| formula | symmetry | case | functional | result |
|---|---|---|---|---|
| LaNiIO6 | P312 | - | r²SCAN | phonon cutoff frequency 741 cm^-1; average phonon frequency 363 cm^-1; first-moment Debye temperature 697 K; max. phononic bandgap width 34 cm^-1; vibrational energy at 0 K 67.6 meV per atom; constant-volume specific heat (Cv, 298 K) 0.403 kJ/(kg K) |
| GeSiO4 | I4_1md | (001) in-plane biaxial strain of +3% | r²SCAN | unit-cell parameter a 6.263 Å; c-axis lattice parameter 5.462 Å; mass density 5.106 g/cc; nearest-neighbor distance averaged over all atoms 1.777 Å; d_min(Si–first shell) 1.755 Å; first-shell Si bond distance (max.) 1.939 Å |